Simulation summary

PBE+D3(BJ)-ATM predicts that YOBiS2 (P4/nmm) has a cell volume of 211.6 Å³ and a number of atoms in the cell of 10.
r²SCAN+rVV10 predicts that triclinic Ba7 Li2 O40 P12 Sn2 (P-1, No. 2) has a cell volume of 891.6 Å³ and a number of formula units Z of 1.
HSE06+D3 gives Sb2Se2S (Pnma) a cell volume (20 atoms) of 498.4 Å³.
r2SCAN meta-GGA predicts that tetragonal Be2 Cu1 Ga1 S4 (I-42m, No. 121) has a cell volume (16 atoms) of 262.9 Å³ and a volume per atom of 16.43 Å³.
r²SCAN+D3(BJ) predicts that trigonal As1 P1 (P-3m1, No. 164) has a cell volume of 91.82 Å³ and a number of atoms in the cell of 4.
optB86b-vdW predicts that hexagonal Cd1 Cl2 Mg1 (P6_3/mmc, No. 194) has a cell volume of 220.2 Å³ and a number of atoms in the cell of 8.
revTPSS gives cubic O1 S3 Yb4 (Pm-3m, No. 221) a cell volume of 161.8 Å³, a number of formula units Z of 1 and a volume per atom of 20.23 Å³.
OFR2 predicts that tetragonal Cu1 Ta1 (P4/mmm, No. 123) has a cell volume of 29.20 Å³ and a number of atoms in the cell of 2.
r²SCAN+U+rVV10 predicts that orthorhombic Cu2 O3 Si1 (Pmmn, No. 59) has a cell volume (12 atoms) of 125.0 Å³ and a volume per atom of 10.42 Å³.
DFT (PBE) predicts that tetragonal B2 C2 La1 (I4/mcm, No. 140) has a cell volume of 232.6 Å³, a number of formula units Z of 4 and a volume per atom of 11.63 Å³.
rev-vdW-DF2 gives trigonal Mo1 Se4 Te2 W2 (P3m1, No. 156) a cell volume of 205.3 Å³ and a number of formula units Z of 1.
r2SCAN meta-GGA gives tetragonal Be1 Bi4 Pb1 Sn1 Zn1 (I-4, No. 82) a cell volume of 534.1 Å³ and a number of formula units Z of 2.